Simulation summary

La6NiSb2 (P-62m) by r²SCAN+rVV10 -> elastic stiffness constant C11 74.9 GPa, elastic stiffness constant C12 34.2 GPa, elastic stiffness constant C13 34.0 GPa, elastic stiffness constant C33 59.5 GPa, elastic stiffness constant C44 26.0 GPa
rhombohedral MgAl2TiO6 (R3), vacant Al site (Va_Al), 3a site, fractional coordinates 0, 0, 0.71, growth limit where the defect forms most readily by r²SCAN with HSE06 band edges (remark: further charges may be stable) -> energy of formation for net charge 0 with the electron chemical potential at the VBM 5.79 eV, energy of formation for net charge -1 with the electron chemical potential at the VBM 7.07 eV, energy of formation for net charge -2 with the electron chemical potential at the VBM 8.44 eV, energy of formation for net charge -3 with the electron chemical potential at the VBM 10.53 eV